When Ta2Si3C2Ge3 [R3m] is calculated with r2SCAN, the cell volume V (hexagonal axes, 30 atoms) is 478.3 Å³ and the volume per atom is 15.94 Å³.
When Sr2TiZnO6 [P4/mmm] is calculated with PBEsol, the cell volume V (10 atoms) is 118.9 Å³.
We ran MACE-MPA-0 (machine-learned potential) on Ti8Co6PdPt [P2/m] and found that its cell volume V is 223.7 Å³ and its number of atoms in the cell is 16.
We ran HSE06 on Ag5AuSn2 [Amm2] and found that its cell volume V is 312.5 Å³ and its number of atoms in the cell is 16.
When KBr2F8 [C2/m] is calculated with r2SCAN+rVV10, the cell volume V is 376.2 Å³ and the number of atoms in the cell is 22.
We ran r2SCAN on TlLiMg3O4 [Cm] and found that its cell volume V (18 atoms) is 227.0 Å³.
When Y4Pt3Si [P21/m] is calculated with r2SCAN, the cell volume V (Z = 2) is 356.6 Å³ and the volume per atom is 22.29 Å³.
When Sr2CoCuP2 [P-6m2] is calculated with PBEsol, the cell volume V is 117.2 Å³ and the number of atoms in the cell is 6.
When SrNiS2O [Cmcm] is calculated with PBEsol, the cell volume V (Z = 4) is 330.9 Å³ and the volume per atom is 16.54 Å³.
When Zn2SeTe [P3m1] is calculated with PET-OMat-S+D3(BJ) (machine-learned potential), the cell volume V is 101.8 Å³ and the number of atoms in the cell is 4.
We ran r2SCAN on CuAl2AsSe2 [I-4m2] and found that its cell volume V (Z = 2) is 264.4 Å³.
We ran r2SCAN on RaTiO3 [P63mc] and found that its cell volume V (Z = 2) is 157.4 Å³.
We ran PBEsol on Cs2Na2Cd2Te3Se [C2] and found that its cell volume V is 675.8 Å³ and its number of atoms in the cell is 20.
When RuWO5 [Amm2] is calculated with HSE06, the cell volume V (14 atoms) is 177.7 Å³.
When Sr4Co6WO16 [Fmm2] is calculated with PBE+U, the cell volume V (Z = 4) is 1876 Å³.
We ran r2SCAN on Zr6NiSb2 [P-62m] and found that its cell volume V is 192.2 Å³ and its number of formula units Z is 1.
When Tl3Ac2NpTe6 [C2/m] is calculated with r2SCAN+rVV10, the cell volume V (24 atoms) is 922.1 Å³.
When LaFeAl [C2/m] is calculated with r2SCAN, the cell volume V (12 atoms) is 262.2 Å³.
When Na3Ca2NpSe6 [C2/m] is calculated with r2SCAN+rVV10, the cell volume V is 611.3 Å³, the number of atoms in the cell is 24 and the volume per atom is 25.47 Å³.
We ran r2SCAN on Ba2NF [P-3m1] and found that its cell volume V is 88.88 Å³ and its number of atoms in the cell is 4.
We ran r2SCAN on KRaZrSbO6 [P4/nmm] and found that its cell volume V is 280.0 Å³, its number of formula units Z is 2 and its volume per atom is 14.00 Å³.
When La2Mg2Te5 [Cmc21] is calculated with r2SCAN+rVV10, the cell volume V is 1106 Å³ and the number of atoms in the cell is 36.
When SiC [P42/mnm] is calculated with EDIP (force field), the cell volume V is 90.46 Å³ and the number of atoms in the cell is 8.
We ran r2SCAN on Mg3Mo5Rh4 [P4/mmm] and found that its cell volume V is 181.7 Å³, its number of atoms in the cell is 12 and its volume per atom is 15.14 Å³.
When HfZrTi2S8 [Pm] is calculated with MACE-MPA-0+D3(BJ) (machine-learned potential), the cell volume V is 220.6 Å³ and the number of atoms in the cell is 12.
We ran r2SCAN+rVV10 on barium diselenide (BaSe2) [I4/mcm] and found that its cell volume V is 373.7 Å³ and its number of formula units Z is 4.
We ran r2SCAN on La2CoNiO6 [R-3] and found that its cell volume V (hexagonal axes, Z = 3) is 340.3 Å³ and its volume per atom is 11.34 Å³.
When LaMgPtAl [C2/m] is calculated with r2SCAN, the cell volume V is 357.8 Å³ and the number of atoms in the cell is 16.
When 2H-tantalum(IV) sulfide [P63/mmc] is calculated with LDA, the cell volume V (6 atoms) is 105.8 Å³.
We ran HSE06 on uranium diantimonide (USb2) [P4/nmm] (remark: not the ground state) and found that its cell volume V (6 atoms) is 165.2 Å³.
When Al2PAs [P213] is calculated with GFN1-xTB (tight binding), the cell volume V is 311.2 Å³ and the number of formula units Z is 4.
When Cu11MnSiO4(PO4)3 [P1] is calculated with r2SCANh, the cell volume V is 366.7 Å³ and the number of formula units Z is 1.